First-principles data

Formula	Space group	Theory	Result
cubic Ni₈Zn₃Si₁₃	F4̄3m	DFT (r2SCAN)	volume of the conventional unit cell 1261 Å³; number of formula units Z 4; volume per atom 13.14 Å³
tetragonal Cs₂FCl	P4/mbm	DFT (LDA)	volume of the conventional unit cell 227.6 Å³; number of atoms in the cell 8
tetragonal TiCu₂Si	P4/mmm	vdW-DF-cx	volume of the conventional unit cell (4 atoms) 51.53 Å³
triclinic CsCuCl₆	P1̄	r2SCAN+rVV10	volume of the conventional unit cell (Z = 1) 228.8 Å³
hexagonal NbPtAl	P6₃/mmc	DFT (r2SCAN)	volume of the conventional unit cell 94.74 Å³; number of formula units Z 2
Nb3Bi	Pm-3n	PET-OMAD-S (machine-learned potential)	volume of the conventional unit cell (8 atoms) 149.7 Å³
hexagonal SrPd₅	P6/mmm	DFT (PBEsol)	volume of the conventional unit cell 108.4 Å³; number of formula units Z 1
BaRhBi2	Cmcm	r2SCAN+rVV10	volume of the conventional unit cell (16 atoms) 472.8 Å³
cubic CoNi₃Cu₈	Pm3̄m	DFT (PBE)	volume of the conventional unit cell (Z = 1) 166.8 Å³
hexagonal NaPt₂Be	P6₃/mmc	r2SCAN+rVV10	volume of the conventional unit cell 123.6 Å³; number of formula units Z 2
PtAg5	P4/mmm	DFT (r2SCAN)	volume of the conventional unit cell (Z = 1) 101.0 Å³
monoclinic HfSnO₄	P2/c	r2SCAN+rVV10	volume of the conventional unit cell (12 atoms) 143.9 Å³
C15 ErPt₂	-	B3LYP	volume of the conventional unit cell 457.0 Å³; number of formula units Z 8
trigonal Li₃YAs₂	P3̄m1	DFT (PBEsol)	volume of the conventional unit cell (6 atoms) 101.8 Å³
triclinic Ba₂₄CoMo₇O₄₈	P1̄	DFT (r2SCAN)	volume of the conventional unit cell 1285 Å³; number of formula units Z 1
trigonal Sc₃Pd₂Cu	P3̄m1	r2SCAN+rVV10	volume of the conventional unit cell 208.8 Å³; number of atoms in the cell 12